Calculated properties

C₁₄H₁₅NO₃S in P2₁ by r2SCAN+rVV10 => Bader partial charge averaged over C sites 0.06 e, Bader partial charge averaged over H sites 0.09 e, Bader partial charge averaged over O sites -1.32 e, Bader partial charge averaged over N sites -1.42 e, Bader partial charge averaged over S sites 3.16 e
VAgZn₂ in P4/mmm by r2SCAN => Bader partial charge averaged over V sites 0.63 e, Bader partial charge averaged over Ag sites -0.23 e, Bader partial charge averaged over Zn sites -0.20 e
Sc₉Zr₄In₁₁ in Cmmm by r2SCAN => Bader partial charge averaged over Sc sites 1.21 e, Bader partial charge averaged over Zr sites 0.57 e, Bader partial charge averaged over In sites -1.20 e
Nb₃SiS₆ in P6₃22 by r2SCAN => Bader partial charge averaged over Nb sites 1.53 e, Bader partial charge averaged over Si sites 1.44 e, Bader partial charge averaged over S sites -1.00 e
RbCdVBr6 in C2 by r2SCAN+U+rVV10 => Bader partial charge averaged over Rb sites 0.87 e, Bader partial charge averaged over Cd sites 1.09 e, Bader partial charge averaged over V sites 1.66 e, Bader partial charge averaged over Br sites -0.60 e
Sr3MgIn2 in Cmmm by r2SCAN => Bader partial charge averaged over Sr sites 1.24 e, Bader partial charge averaged over Mg sites -0.67 e, Bader partial charge averaged over In sites -1.52 e
P₄S₃ in Pnma by r2SCAN+rVV10 => Bader partial charge averaged over P sites 0.48 e, Bader partial charge averaged over S sites -0.64 e
La₃Al₅O₁₂ garnet by r2SCAN => Bader partial charge averaged over La sites 2.15 e, Bader partial charge averaged over Al sites 2.57 e, Bader partial charge averaged over O sites -1.61 e